Calculated properties

Crystal	Symmetry	Method	Result	experiment
Ag3Sn with Al on 1 of 6 Sn sites	-	DFT-r2SCAN	relative formation volume ΔVf/V_elements -4.66 %; heat of formation (ΔH_form) -0.0120 eV/atom; energy relative to competing phases 0.0010 eV/atom	-
antifluorite magnesium germanide (Mg2Ge)	-	harmonic phonons in HSE06 (as a correction to r2SCAN's)	HSE06 vibrational entropy S_vib at 298 K 87.9 J/(mol K); CV (298 K, harmonic, HSE06) 69.0 J/(mol K); upper-to-lower edge frequency ratio of the lowest phonon band gap (HSE06, 1 if no gap) 1; highest Γ-point phonon frequency without LO-TO splitting (HSE06) 259 cm^-1; wavenumber of the largest imaginary mode at the HSE06 level (written as negative, 0 if absent) 0 cm^-1; lowest ω_opt(Γ) from HSE06 (< 0 if imaginary) 218 cm^-1	standard entropy 86.7 J/(mol K) (298 K), heat capacity 69.62 J/(mol K) (300 K)
Gd3NbO7	C2221	DFT-r2SCAN	constant-volume heat capacity at 50 K 43 J/(mol K); constant-volume heat capacity at 100 K 102 J/(mol K); constant-volume heat capacity at 200 K 183 J/(mol K); constant-volume heat capacity at 298 K 221 J/(mol K); constant-volume heat capacity at 600 K 258 J/(mol K); constant-volume heat capacity at 1000 K 268 J/(mol K)	-
tetragonal ruthenium zinc germanide RuZnGe₄	I4/mcm	DFT-r2SCAN	ΔE_hull 92 meV atom⁻¹; cohesive energy 3.93 eV/atom; D(EF) 0.11 per eV per atom; bare Sommerfeld coefficient 1.62 mJ/(mol K²); density 7.79 g cm⁻³	-